r2SCAN run on Sc₁₂RuAl₃ (space group #123) finished: PDOS(EF) of scandium 3d orbitals per eV per atom of Sc = 0.81, PDOS(EF) of ruthenium 4d orbitals per eV per atom of Ru = 0.49, PDOS(EF) of aluminum 3p orbitals per eV per atom of Al = 0.20
r2SCAN run on InMo₃Se₃ (space group #176) finished: PDOS(EF) of indium 5s orbitals per eV per atom of In = 0.00, PDOS(EF) of indium 5p orbitals per eV per atom of In = 0.007, PDOS(EF) of molybdenum 4d orbitals per eV per atom of Mo = 0.032, PDOS(EF) of selenium 4p orbitals per eV per atom of Se = 0.004
r2SCAN run on CoRh₂Al₈ (space group #71) finished: PDOS(EF) of cobalt 3d orbitals per eV per atom of Co = 0.65, PDOS(EF) of rhodium 4d orbitals per eV per atom of Rh = 0.19, PDOS(EF) of aluminum 3p orbitals per eV per atom of Al = 0.17
r2SCAN run on ScZrPdIn (space group #99) finished: PDOS(EF) of scandium 3d orbitals per eV per atom of Sc = 0.65, PDOS(EF) of zirconium 4d orbitals per eV per atom of Zr = 1.39, PDOS(EF) of palladium 4d orbitals per eV per atom of Pd = 0.25, PDOS(EF) of indium 5s orbitals per eV per atom of In = 0.026, PDOS(EF) of indium 5p orbitals per eV per atom of In = 0.21
r2SCAN run on Rh₄Pt₄In (space group #139) finished: PDOS(EF) of rhodium 4d orbitals per eV per atom of Rh = 1.91, PDOS(EF) of platinum 5d orbitals per eV per atom of Pt = 0.84, PDOS(EF) of indium 5s orbitals per eV per atom of In = 0.033, PDOS(EF) of indium 5p orbitals per eV per atom of In = 0.10
r2SCAN run on Lu5Ge3O (space group I4/mcm) finished: PDOS(EF) of lutetium 5d orbitals per eV per atom of Lu = 0.64, PDOS(EF) of lutetium 4f orbitals per eV per atom of Lu = 0.002, PDOS(EF) of germanium 4s orbitals per eV per atom of Ge = 0.009, PDOS(EF) of germanium 4p orbitals per eV per atom of Ge = 0.087, PDOS(EF) of oxygen 2p orbitals per eV per atom of O = 0.039
r2SCAN run on Pd₂CuSn (space group #123) finished: PDOS(EF) of palladium 4d orbitals per eV per atom of Pd = 0.25, PDOS(EF) of copper 3d orbitals per eV per atom of Cu = 0.13, PDOS(EF) of tin 5s orbitals per eV per atom of Sn = 0.051, PDOS(EF) of tin 5p orbitals per eV per atom of Sn = 0.54
r2SCAN run on Y₃Au₂Si₃ (space group #63) finished: PDOS(EF) of yttrium 4d orbitals per eV per atom of Y = 0.62, PDOS(EF) of gold 5d orbitals per eV per atom of Au = 0.083, PDOS(EF) of silicon 3p orbitals per eV per atom of Si = 0.21
r2SCAN run on Pd₄Pt₅Zn (space group #123) finished: PDOS(EF) of palladium 4d orbitals per eV per atom of Pd = 1.55, PDOS(EF) of platinum 5d orbitals per eV per atom of Pt = 1.48, PDOS(EF) of zinc 3d orbitals per eV per atom of Zn = 0.017
r2SCAN run on Ca₂NiSi₂ (space group #12) finished: PDOS(EF) of calcium 3d orbitals per eV per atom of Ca = 0.36, PDOS(EF) of nickel 3d orbitals per eV per atom of Ni = 0.58, PDOS(EF) of silicon 3p orbitals per eV per atom of Si = 0.50
r2SCAN run on Au₁₃Zn₃ (space group #99) finished: PDOS(EF) of gold 5d orbitals per eV per atom of Au = 0.080, PDOS(EF) of zinc 3d orbitals per eV per atom of Zn = 0.004
r2SCAN run on rutile-type IrO₂ finished: PDOS(EF) of iridium 5d orbitals per eV per atom of Ir = 0.79, PDOS(EF) of oxygen 2p orbitals per eV per atom of O = 0.29